Simulation summary

DFT-r2SCAN run on CrRh2Cu in Pmmm finished: conventional cell volume (Z = 1) = 52.20 Å³
r²SCAN+rVV10 run on Cm3NCl6 in P-1, No. 2 finished: unit cell volume (20 atoms) = 504.8 Å³
vdW-DF2 run on Cu2PbO2 in C2/c, No. 15 finished: conventional cell volume (20 atoms) = 353.9 Å³
DFT-r2SCAN run on ordered Sr0.5Ca0.5PbTe2 in P2/m, No. 10 finished: unit cell volume = 282.6 Å³, number of atoms in the cell = 8
DFT-r2SCAN run on GaAs finished: unit cell volume (Z = 4) = 181.8 Å³
DFT-r2SCAN run on TaWRuNi5 in Amm2, No. 38 finished: volume of the unit cell (Z = 2) = 195.8 Å³
DFT-r2SCAN run on InBAsSb in Pmm2 finished: volume of the conventional unit cell = 91.30 Å³, number of atoms in the cell = 4
r²SCAN+D3(BJ)-ATM+SOC run on ZnAg in R-3m, No. 166 finished: volume of the unit cell (hexagonal axes) = 93.23 Å³, number of atoms in the cell = 6
DFT-HSE06 run on PbHgInF7 in Cm, No. 8 finished: conventional cell volume = 320.2 Å³, number of formula units Z = 2
DFT-PBEsol run on Fe2Co2PtNi in Amm2 finished: cell volume = 139.0 Å³, number of formula units Z = 2, volume per atom = 11.58 Å³
DFT-r2SCAN run on Ba2MgInZn2Ga4 in C222, No. 21 finished: cell volume (20 atoms) = 474.1 Å³
r²SCAN+U run on SrV2F6 in P-31m, No. 162 finished: conventional cell volume (9 atoms) = 133.4 Å³